According to r2SCAN meta-GGA, GaIr4La2Sb3 [P-4m2, no. 115] has a bare Drude plasma energy of 3.37 eV, a smallest eigenvalue of the unscreened plasma frequency tensor of 2.25 eV, a lowest plasmon frequency of 16.00 eV, a solar absorptivity of the opaque material of 50 %, a T_vis of a 10 nm film of 32 % and a hyperbolic spectral bandwidth Δ(ħω) of 0.00 eV.
According to r2SCAN meta-GGA, Pt3SrGe2 [P63/mmc, no. 194] has a bare Drude plasma energy of 5.86 eV, a smallest eigenvalue of the unscreened plasma frequency tensor of 1.76 eV, a lowest plasmon frequency of 13.43 eV, a Q_LSP (−ε′/ε″) at 633 nm of 0.09 and a solar absorptivity of the opaque material of 39 %.
According to r2SCAN meta-GGA, SrYRh2In4 [Amm2] has a bare Drude plasma energy of 4.14 eV, a smallest eigenvalue of the unscreened plasma frequency tensor of 3.79 eV, a lowest plasmon frequency of 12.08 eV, a Q_LSP (−ε′/ε″) at 633 nm of 0.06, a solar absorptivity of the opaque material of 42 % and a T_vis of a 10 nm film of 31 %.
At the r2SCAN meta-GGA level, SrLaCu4 [Pmmm] shows a bare Drude plasma energy of 4.56 eV, a smallest eigenvalue of the unscreened plasma frequency tensor of 4.01 eV, a lowest plasmon frequency of 7.29 eV, a Q_LSP (−ε′/ε″) at 633 nm of 0.90, a solar absorptivity of the opaque material of 36 % and a T_vis of a 10 nm film of 41 %.
At the r2SCAN meta-GGA level, Mg5AuZn2 [I4/mcm] shows a bare Drude plasma energy of 5.24 eV, a lowest plasmon frequency of 11.12 eV, a Q_LSP (−ε′/ε″) at 633 nm of 2.2, a solar absorptivity of the opaque material of 15 %, a T_vis of a 10 nm film of 22 % and a hyperbolic spectral bandwidth Δ(ħω) of 0.00 eV.
At the r2SCAN meta-GGA level, SnAu2Ca3 [P4/mmm, no. 123] shows a bare Drude plasma energy of 5.89 eV, a smallest eigenvalue of the unscreened plasma frequency tensor of 4.34 eV, a lowest plasmon frequency of 11.49 eV, a Q_LSP (−ε′/ε″) at 633 nm of 1.0, a solar absorptivity of the opaque material of 31 % and a T_vis of a 10 nm film of 45 %.
According to r2SCAN meta-GGA, Y4Zn3Sn [R-3m] has a bare Drude plasma energy of 2.95 eV, a smallest eigenvalue of the unscreened plasma frequency tensor of 2.47 eV, a lowest plasmon frequency of 12.97 eV, a solar absorptivity of the opaque material of 46 %, a T_vis of a 10 nm film of 23 % and a hyperbolic spectral bandwidth Δ(ħω) of 0.00 eV.
At the r2SCAN meta-GGA level, Zn8PdSc3 [R3m, no. 160] shows a bare Drude plasma energy of 3.28 eV, a smallest eigenvalue of the unscreened plasma frequency tensor of 3.05 eV, a lowest plasmon frequency of 13.37 eV, a Q_LSP (−ε′/ε″) at 633 nm of 0.35, a solar absorptivity of the opaque material of 39 % and a T_vis of a 10 nm film of 30 %.
At the r2SCAN meta-GGA level, InTiRh2 [Fm-3m, no. 225] shows a bare Drude plasma energy of 3.61 eV, a lowest plasmon frequency of 6.89 eV, a solar absorptivity of the opaque material of 50 %, a T_vis of a 10 nm film of 26 % and an interband ε_2 averaged over 800–2500 nm of 21.
At the r2SCAN meta-GGA level, VW2Mo2 [R-3m] shows a bare Drude plasma energy of 7.02 eV, a lowest plasmon frequency of 10.93 eV, a Q_LSP (−ε′/ε″) at 633 nm of 0.00, a solar absorptivity of the opaque material of 36 %, a T_vis of a 10 nm film of 17 % and a hyperbolic spectral bandwidth Δ(ħω) of 0.00 eV.
At the r2SCAN meta-GGA level, La [Im-3m, no. 229] shows a bare Drude plasma energy of 4.88 eV, a lowest plasmon frequency of 8.49 eV, a Q_LSP (−ε′/ε″) at 633 nm of 0.55, a solar absorptivity of the opaque material of 28 %, a T_vis of a 10 nm film of 22 % and an interband ε_2 averaged over 800–2500 nm of 51.
According to r2SCAN meta-GGA, SrMg2Ni2 [I4/mmm] has a bare Drude plasma energy of 4.40 eV, a smallest eigenvalue of the unscreened plasma frequency tensor of 3.83 eV, a lowest plasmon frequency of 9.34 eV, a Q_LSP (−ε′/ε″) at 633 nm of 0.35, a solar absorptivity of the opaque material of 35 % and a T_vis of a 10 nm film of 23 %.
According to r2SCAN meta-GGA, Sn4IrRuMg2 [Amm2, no. 38] has a bare Drude plasma energy of 3.71 eV, a smallest eigenvalue of the unscreened plasma frequency tensor of 2.77 eV, a lowest plasmon frequency of 15.87 eV, a solar absorptivity of the opaque material of 48 %, a T_vis of a 10 nm film of 24 % and a hyperbolic spectral bandwidth Δ(ħω) of 0.00 eV.
According to r2SCAN meta-GGA, OsTi4Hf [C2/m, no. 12] has a bare Drude plasma energy of 2.71 eV, a smallest eigenvalue of the unscreened plasma frequency tensor of 2.57 eV, a lowest plasmon frequency of 9.50 eV, a solar absorptivity of the opaque material of 44 %, a T_vis of a 10 nm film of 18 % and a hyperbolic spectral bandwidth Δ(ħω) of 0.00 eV.
According to r2SCAN meta-GGA, In4Mg3 [Cmmm, no. 65] has a bare Drude plasma energy of 7.93 eV, a smallest eigenvalue of the unscreened plasma frequency tensor of 6.77 eV, a lowest plasmon frequency of 11.58 eV, a Q_LSP (−ε′/ε″) at 633 nm of 1.4, a solar absorptivity of the opaque material of 15 % and a T_vis of a 10 nm film of 15 %.
At the r2SCAN meta-GGA level, Ag5ZnGa8 [I-4] shows a bare Drude plasma energy of 4.47 eV, a smallest eigenvalue of the unscreened plasma frequency tensor of 4.07 eV, a lowest plasmon frequency of 12.22 eV, a Q_LSP (−ε′/ε″) at 633 nm of 1.2, a solar absorptivity of the opaque material of 20 % and a T_vis of a 10 nm film of 15 %.
At the r2SCAN meta-GGA level, MnWSrP2 [I-4m2, no. 119] shows a bare Drude plasma energy of 3.15 eV, a smallest eigenvalue of the unscreened plasma frequency tensor of 2.13 eV, a lowest plasmon frequency of 17.03 eV, a solar absorptivity of the opaque material of 55 %, a T_vis of a 10 nm film of 34 % and a hyperbolic spectral bandwidth Δ(ħω) of 0.00 eV.
At the r2SCAN meta-GGA level, ordered LaRh2Ge1.5Si0.5 [P-4m2, no. 115] shows a bare Drude plasma energy of 4.02 eV, a smallest eigenvalue of the unscreened plasma frequency tensor of 2.33 eV, a lowest plasmon frequency of 15.17 eV, a Q_LSP (−ε′/ε″) at 633 nm of 0.13, a solar absorptivity of the opaque material of 43 % and a T_vis of a 10 nm film of 34 %.
According to r2SCAN meta-GGA, LaSc5Rh4 [P4/mmm] has a bare Drude plasma energy of 3.91 eV, a smallest eigenvalue of the unscreened plasma frequency tensor of 1.67 eV, a lowest plasmon frequency of 11.60 eV, a Q_LSP (−ε′/ε″) at 633 nm of 0.32, a solar absorptivity of the opaque material of 39 % and a T_vis of a 10 nm film of 34 %.
At the r2SCAN meta-GGA level, LaIr2SnP [P4/nmm] shows a bare Drude plasma energy of 3.45 eV, a smallest eigenvalue of the unscreened plasma frequency tensor of 2.47 eV, a lowest plasmon frequency of 15.94 eV, a solar absorptivity of the opaque material of 50 %, a T_vis of a 10 nm film of 24 % and a hyperbolic spectral bandwidth Δ(ħω) of 0.00 eV.
According to r2SCAN meta-GGA, V3Nb2Si [R-3m, no. 166] has a bare Drude plasma energy of 3.80 eV, a smallest eigenvalue of the unscreened plasma frequency tensor of 3.73 eV, a lowest plasmon frequency of 20.67 eV, a solar absorptivity of the opaque material of 37 %, a T_vis of a 10 nm film of 15 % and a hyperbolic spectral bandwidth Δ(ħω) of 0.00 eV.
At the r2SCAN meta-GGA level, Cr2Mo3V4 [C2/m, no. 12] shows a bare Drude plasma energy of 5.84 eV, a smallest eigenvalue of the unscreened plasma frequency tensor of 5.56 eV, a lowest plasmon frequency of 11.07 eV, a solar absorptivity of the opaque material of 34 %, a T_vis of a 10 nm film of 13 % and a hyperbolic spectral bandwidth Δ(ħω) of 0.00 eV.
According to r2SCAN meta-GGA, Ag3In5 [P63/mcm] has a bare Drude plasma energy of 6.27 eV, a smallest eigenvalue of the unscreened plasma frequency tensor of 5.52 eV, a lowest plasmon frequency of 10.27 eV, a Q_LSP (−ε′/ε″) at 633 nm of 1.8, a solar absorptivity of the opaque material of 14 % and a T_vis of a 10 nm film of 17 %.
According to r2SCAN meta-GGA, PtRu [P4/nmm, no. 129] has a bare Drude plasma energy of 7.59 eV, a smallest eigenvalue of the unscreened plasma frequency tensor of 5.80 eV, a Q_LSP (−ε′/ε″) at 633 nm of 0.98, a solar absorptivity of the opaque material of 20 %, a T_vis of a 10 nm film of 10 % and a hyperbolic spectral bandwidth Δ(ħω) of 0.00 eV.